First-principles data

C14H14Cl4O (space group #2) was studied in r2SCAN+rVV10 shifted to the HSE06 gap, where its threshold energy for direct absorption of 1 per micrometer equals 6.05 eV, its calculated absorption edge offset above Eg equals 1.06 eV, its threshold energy for direct absorption of 10 per micrometer equals 6.99 eV, its direct contribution to the absorption coefficient at 589 nm equals 0.00 per μm and its ideal solar cell efficiency for a 0.5 μm thick absorber with direct absorption only equals 0.0 %.